Simulation summary

According to r²SCAN+rVV10, BaP3 [P21/c] has an electric field gradient Vzz at Ba of -5.44 ×10²¹ V/m², an EFG asymmetry (Ba) of 0.35, an absolute value of the nuclear quadrupole coupling constant of barium of 31.0 MHz and a highest nuclear quadrupole resonance frequency of barium of 15.8 MHz.

According to r²SCAN with HSE06 band edges, Co_Hf in distorted perovskite SrHfS3 has a zero-phonon line (ZPL) for electron capture at q = -1 of 1.61 eV, a dFC (electron capture, initial charge state -1) of 0.41 eV, an average phonon energy ⟨ħω⟩ for electron trapping at a defect of charge -1 of 36 meV, a lower bound on the Huang–Rhys factor S for electron capture in charge state -1 of 11.5, a classical ΔEb for nonradiative electron capture at charge -1 of 0.88 eV and a luminescence band maximum for radiative capture of an electron by the defect with charge -1 of 1.20 eV.

According to HSE06 + SOC, Sn2TeSe6 [C2/m] has an intrinsic Seebeck coefficient along the direction of highest electrical conductivity at 300 K of -506 μV K⁻¹, an intrinsic Seebeck coefficient along the direction of highest electrical conductivity at 600 K of -274 μV K⁻¹, an intrinsic Seebeck coefficient along the direction of highest electrical conductivity at 900 K of -189 μV K⁻¹, an intrinsic thermopower along the second most conductive direction at 300 K of 262 μV K⁻¹, an intrinsic thermopower along the second most conductive direction at 600 K of 88 μV K⁻¹ and an intrinsic thermopower along the second most conductive direction at 900 K of 33 μV K⁻¹.

According to optB88-vdW, In2Ga3P2As3 [Imm2] (+1% biaxial strain in the (001) plane) has an average volume per atom of 25.5 Å3/atom.

At the r²SCAN shifted to the HSE06 gap level, AgCd2AlS4 [I-42m] shows an ordinary refractive index at 589 nm of 2.39 and a refractive index for 589 nm light polarised parallel to the c-axis of 2.38.

At the DFT-r2SCAN level, ZrTiSb [Pnma] shows a density of states at the Fermi level with spin-orbit coupling of 0.50 per eV per atom.

According to DFT (LDA), YZn4Ga2 [Cmmm] (pressure: 5 GPa) has an average volume per atom of 15.3 Å3/atom.

According to DFT-r2SCAN, LaYPt2 [Amm2] (+1.6% biaxial strain in the (001) plane) has an average volume per atom of 24.1 Å3/atom.

At the vdW-DF2 level, USeTe [Pnma] shows an electronic density of states near the Fermi level (within about 0.4 eV) of 1.194 states/eV per atom, a spin polarisation of the electronic states near the Fermi level of 90.26 % and a maximum spin magnetic moment on a single atom of 2.109 Bohr magnetons.

At the HSE12s level, FeCoPt2 [P4/mmm] shows an electronic density of states near the Fermi level (within about 0.4 eV) of 0.310 states/eV per atom, a spin polarisation of the electronic states near the Fermi level of -46.10 % and a maximum spin magnetic moment on a single atom of 3.843 Bohr magnetons.

At the r²SCAN with HSE06 band edges level, Si on P's site in BaP10 [Cmc21] (site 4a at 0 0.41 0.22) (remark: further charges may be stable) shows a (1+/0) defect level above the top of the valence band of 0.70 eV, a (1+/0) defect level below the bottom of the conduction band of 1.24 eV, a (0/1-) defect level above the top of the valence band of 0.94 eV and a (0/1-) defect level below the bottom of the conduction band of 1.00 eV.

At the DFT-r2SCAN level, antiperovskite Fe3SnN [Pm-3m] shows a CIELAB lightness of 78, a CIELAB a* of -3, a color parameter b* of -3 and a CIELAB chroma C* of 5.

According to DFT-r2SCAN, CaLa2S4 [I-42d] has a bulk modulus B0 of 67 GPa.

According to r²SCAN+rVV10, InSb2Te [C2/m] has a CIELAB lightness of 89, a CIELAB a* of 1, a color parameter b* of 0.00 and a CIELAB chroma C* of 1.

At the PBEsol+D3 level, C2H6S2 [P212121] shows a me* of 1.47 mₑ.

At the SevenNet-0 (machine-learned potential) level, Ti substituting for Gd in GdNbO4 [C2/c] (1 in 4) shows a substitution energy of 3.30 eV.